DFT results

According to r²SCAN+rVV10, PtCoO₂(011̄2) [R3̄m]/TmIn₃(111) [Pm3̄m] has a work of separation per unit area of 2.47 J/m², a minimum interfacial distance of 2.17 Å and a work function difference (PtCoO₂ minus TmIn₃) of 0.798 eV.

At the r²SCAN+rVV10 level, PbClF(001) [P4/nmm]/CaO₂(001) [I4/mmm] shows a work of separation per unit area of 0.290 J/m², a minimum interfacial distance of 2.80 Å and an interfacial dipole energy of 0.184 eV.